ZrAgSi (zirconium silver silicide) (P-6m2) by r2SCAN -> conventional cell volume (3 atoms) 52.51 Å³, volume per atom 17.50 Å³
Cu3TaAs2I2 (Imm2) by PET-OMat-S (machine-learned potential) -> unit cell volume 827.5 Å³, number of formula units Z 4, volume per atom 25.86 Å³
AuBiS2 (gold bismuth sulfide) (P3m1) by PBEsol -> volume of the conventional unit cell (4 atoms) 104.1 Å³
NaZnAlF6 (sodium zinc aluminum fluoride) (P-31c) by r2SCAN -> cell volume 216.0 Å³, number of formula units Z 2
rock-salt calcium sulfide by PET-MAD-S 1.6 (machine-learned potential) -> unit-cell volume (Z = 4) 185.8 Å³
BaSrF4 (barium strontium fluoride) (R-3m) by PW91 -> unit cell volume (hexagonal axes) 333.4 Å³, number of atoms in the cell 18
In3Se (indium selenide) (R-3m) by SevenNet-l3i5 (machine-learned potential) (remark: doubtful: it relaxed to a cell whose proportions differ from the given one's by over 8%) -> unit cell volume (hexagonal axes, 12 atoms) 334.9 Å³, volume per atom 27.91 Å³
Mg3ICl5 (P31m) by LDA -> cell volume 211.3 Å³, number of atoms in the cell 9
cubic NaTaO3 (Pm-3m) by SCAN+rVV10 -> cell volume V (5 atoms) 60.84 Å³, volume per atom 12.17 Å³
Ti4Hf2C5 (titanium hafnium carbide) (R-3m) by PET-OMat-S (machine-learned potential) -> unit cell volume (hexagonal axes) 417.7 Å³, number of formula units Z 3
Ba-Ni-In compound BaNiIn4 (Pmma) by PBE -> unit cell volume (Z = 2) 312.6 Å³, volume per atom 26.05 Å³
Gd3NTe3 (Pnma) by r2SCAN+rVV10 -> unit cell volume 781.2 Å³, number of atoms in the cell 28, volume per atom 27.90 Å³
vanadium antimonate (P-1) by r2SCAN+D4 -> volume of the conventional unit cell (12 atoms) 174.5 Å³
HfSi3O8 (C2/m) by LDA -> conventional cell volume 209.6 Å³, number of formula units Z 2, volume per atom 8.732 Å³
Na6AsPS8 (Pm) by r2SCAN -> unit-cell volume 419.5 Å³, number of formula units Z 1
Ag-Li-Ga compound Ag3Li3Ga2 (P-6m2) by MACE-MPA-0 (machine-learned potential) -> volume of the conventional unit cell (Z = 1) 131.2 Å³
ScInN2 (scandium indium nitride) (P-3m1) by r2SCAN -> cell volume V (12 atoms) 143.9 Å³, volume per atom 11.99 Å³
antiperovskite Mn3InN (Pm-3m) by PBEsol -> volume of the unit cell 55.83 Å³, number of atoms in the cell 5, volume per atom 11.17 Å³
tetragonal barium titanate (P4mm) by PBEsol -> conventional cell volume 63.78 Å³, number of atoms in the cell 5
Fe-Co-Sn compound FeCo3Sn8 (P422) by PBEsol -> cell volume V 212.8 Å³, number of formula units Z 1
Bi2Sb2SeTe5 (P2/m) by PET-OMat-S+D3(BJ) (machine-learned potential) -> unit-cell volume 318.1 Å³, number of formula units Z 1
KYIn2I6 (R3) by r2SCAN -> cell volume (hexagonal axes, Z = 3) 1402 Å³
KSnAs (potassium tin arsenide) (P6_3mc) by PBE -> unit cell volume (6 atoms) 196.0 Å³
SnVO4 (tin vanadium oxide) (Cmmm) by r2SCAN+U -> unit cell volume 131.3 Å³, number of atoms in the cell 12